Si₀.₃₆₄Sn₀.₆₃₆Se₂ in P3̄m1, trigonal, disordered solid solution / HSE06 hybrid DFT / computed band-gap energy (incl. SOC): 1.03 eV / computed bowing constant of the band gap: 0.66 eV / optical bowing coefficient including spin–orbit interaction: 0.50 eV
V₁₁W₂ in R3̄m, rhombohedral / r2SCAN meta-GGA / computed band-gap energy (incl. SOC): 0.00 eV
CaLa3Bi4 in Pm-3m / r2SCAN+rVV10 / computed band-gap energy (incl. SOC): 0.00 eV
La₃Ir₂PdSn₃ in P6̄2m, hexagonal / r2SCAN meta-GGA / computed band-gap energy (incl. SOC): 0.00 eV
Mg₂Ga₉Sn in P4/mmm, tetragonal / r2SCAN meta-GGA / computed band-gap energy (incl. SOC): 0.00 eV
Ni2InTe3 in P-3m1 / HSE06 hybrid DFT / computed band-gap energy (incl. SOC): 0.00 eV
BaPt₂Al₃ in C2/m, monoclinic / r2SCAN meta-GGA / computed band-gap energy (incl. SOC): 0.00 eV
Ga₂BiAs in P4̄m2, tetragonal / HSE06 hybrid DFT / computed band-gap energy (incl. SOC): 0.00 eV
Na2HgPb in Cmcm / HSE06 hybrid DFT / computed band-gap energy (incl. SOC): 0.00 eV
V₃Sb₂S₆ in P6₃/mcm, hexagonal / r2SCAN meta-GGA / computed band-gap energy (incl. SOC): 0.00 eV
Ba3Au2As4 in C2/m / HSE06 hybrid DFT / computed band-gap energy (incl. SOC): 0.00 eV
ordered LaPt₂Ga₀.₅Al₁.₅ in P4̄m2, tetragonal / r2SCAN meta-GGA / computed band-gap energy (incl. SOC): 0.00 eV
CoPd₂Te₄ in C2/m, monoclinic / r2SCAN meta-GGA / computed band-gap energy (incl. SOC): 0.00 eV
AgGa₀.₃₅In₀.₆₅Te₂ in I4̄2d, tetragonal, disordered solid solution / HSE06 hybrid DFT / computed band-gap energy (incl. SOC): 0.88 eV / computed bowing constant of the band gap: 0.09 eV
Mg7Sn8GeF48 in R-3 / HSE06 hybrid DFT / computed band-gap energy (incl. SOC): 4.64 eV
Y4BiSb3 in Pm-3m / r2SCAN+rVV10 / computed band-gap energy (incl. SOC): 0.00 eV